Q: What does r2SCAN give for GeMoO4 [I41md]?
A: The saturation magnetization is 0.37 T and the spin polarization at the Fermi level is 100 %.

Q: What does r2SCAN give for HfMnNi$_6$ [P6$_3$/mmc, No. 194]?
A: The saturation magnetization is 0.68 T and the spin polarization at the Fermi level is -28 %.

Q: What does r2SCAN+rVV10 give for C14H13ClCuN2O6 [P-1]?
A: The saturation magnetization is 0.033 T.

Q: What does r2SCAN give for CeCo12B6 [R-3m, #166]?
A: The saturation magnetization is 0.55 T and the spin polarization at the Fermi level is -20 %.
As measured, it has a saturation moment per atom of 0.284 μB (4 K, at 2 T).

Task: estimate the r2SCAN+rVV10 result for BaEu$_2$I$_6$ [P-31m, No. 162].
Answer: saturation magnetization 0.38 T

Q: What does r2SCAN+U give for Sr$_2$Fe$_3$Sb(PO$_4$)$_6$ [R3, No. 146]?
A: The saturation magnetization is 0.13 T.

Q: What does r2SCAN+U give for Na3Ca2UO6 [C2/m]?
A: The saturation magnetization is 0.070 T.

Task: estimate the r2SCAN result for Na$_3$LaPu$_2$S$_6$ [C2/m, No. 12].
Answer: saturation magnetization 0.40 T

Task: estimate the r2SCAN result for Mo2FeGaN [P4/mmm].
Answer: saturation magnetization 0.28 T and spin polarization at the Fermi level 0.0 %

Task: estimate the r2SCAN result for Am2PN4 [Pnma].
Answer: saturation magnetization 1.45 T and spin polarization at the Fermi level 100 %

Task: estimate the r2SCAN+U result for bunsenite (nickel monoxide).
Answer: saturation magnetization 0.00 T and energetic preference for ferromagnetism over the lowest-lying alternative ordering -109.6 meV per magnetic atom

Q: What does r2SCAN give for Ba$_{10}$CuRu$_4$O$_{20}$ [I4/m, No. 87]?
A: The saturation magnetization is 0.24 T and the spin polarization at the Fermi level is -100 %.